DFT results

δ-Ni3Sb was studied in PBEsol, where its unit cell volume equals 99.30 Å³ and its number of atoms in the cell equals 8.
Ru5Rh [R32] was studied in PBEsol, where its unit cell volume (hexagonal axes, Z = 3) equals 240.1 Å³ and its volume per atom equals 13.34 Å³.
Within rev-vdW-DF2, NbSnSe2Te2 [P2/m] is found to have a unit cell volume (Z = 1) of 165.6 Å³.
Pb2SnHfO6 [R3m] was studied in SevenNet-0 (machine-learned potential), where its unit cell volume (hexagonal axes, 30 atoms) equals 431.7 Å³.
Within r2SCAN+rVV10, Ba2BeAs2 [Pnnm] is found to have a unit cell volume of 324.8 Å³, a number of atoms in the cell of 10 and a volume per atom of 32.48 Å³.
Within PET-OMat-S (machine-learned potential), Y2AlCo3 [R-3m] is found to have a unit cell volume (hexagonal axes, Z = 3) of 288.5 Å³.
Within PBEsol, ordered Ga0.2Al0.8N [R3m] is found to have a unit cell volume (hexagonal axes) of 319.9 Å³, a number of atoms in the cell of 30 and a volume per atom of 10.66 Å³.
KNaTeO4 [Pmc21] was studied in r2SCAN, where its unit cell volume (Z = 2) equals 205.4 Å³.
Within r2SCAN, ZnSc3InGa4TiO15 [C2/m] is found to have a unit cell volume of 1176 Å³, a number of formula units Z of 4 and a volume per atom of 11.76 Å³.
Gd6BiO12 [R-3] was studied in r2SCAN, where its unit cell volume (hexagonal axes) equals 824.8 Å³ and its number of atoms in the cell equals 57.
CaGdO2 [R-3m] was studied in r2SCAN, where its unit cell volume (hexagonal axes) equals 169.1 Å³ and its number of formula units Z equals 3.
AgNCO [Cmcm] was studied in HSE06+D3 (remark: doubtful: it relaxed to a cell whose proportions differ from the given one's by over 8%), where its unit cell volume (16 atoms) equals 254.5 Å³.